PBEsol run on Pd3Au2Hg2Cd4 (Cmmm) finished: E_f = -0.26 eV per atom
r2SCAN run on GaS8Ti2V2 (Imm2) finished: atomic volume = 18.8 Å³/atom
r2SCAN run on Ba4GeSi3Sr4 (P-43m) finished: atomic volume = 40.2 Å³/atom
r2SCAN run on CaFe5O7 (Cmcm) finished: Néel point = 350 K, T_ord (mean field) = 570 K, Curie–Weiss temperature = -218 K, magnon energy bandwidth = 106 meV, largest spin-wave velocity = 21 km s⁻¹, minimum magnon velocity v_min = 15 km s⁻¹ [measured: CaFe5O7 (phase not stated): Néel temperature 373 K]
PBEsol run on Al2NP (R3m), under 2.5 GPa pressure finished: lowest optical phonon frequency at Γ (imaginary shown as negative) = 145.9 cm-1
r2SCAN+rVV10 run on BiKSe2 (R-3m) finished: band-gap shift per unit pressure = 41.5 meV/GPa, calculated hydrostatic deformation potential of the gap (dE_g/dlnV) = -1.59 eV, calculated hydrostatic deformation potential of the lowest direct gap (dE/d ln V) = -0.28 eV, hydrostatic bulk modulus = 38.3 GPa
HSE06+SOC run on BiGaRh2S6 (P21/m), conduction electrons finished: maximum S²σ/τ at 300 K = 11 ×10¹⁰ W/(m K² s), maximum S²σ/τ at 600 K = 18 ×10¹⁰ W/(m K² s), maximum S²σ/τ at 900 K = 21 ×10¹⁰ W/(m K² s)
r2SCAN run on Pt12Si5 (I4/m) finished: E_f = -0.58 eV per atom
r2SCAN+rVV10 run on CrO3 (Ama2) finished: splitting of the top two valence bands = 0.06 eV
r2SCAN run on glassy Si0.53Al0.37La0.1O1.77 (remark: a learned potential made the glass) finished: ε(0) = 6.718
r2SCAN+rVV10 and r2SCAN run on AgBBaSe3 (C2/m) finished: strongest IR peak position = 737 cm-1, I_IR of the strongest band = 817 km/mol, sum of IR intensities = 1841 km/mol, highest polar longitudinal optical phonon frequency = 766 cm-1
r2SCAN with HSE06 band edges run on V3Si/AlAs(001) Schottky contact (remark: this method failed a lab check: a barrier's change between two contacts on one III–V crystal; this method failed a lab check: a barrier's change between two nitrides or other such compounds on Si or Ge) finished: Schottky barrier to the conduction band = 0.86 eV, Schottky barrier to the valence band = 1.14 eV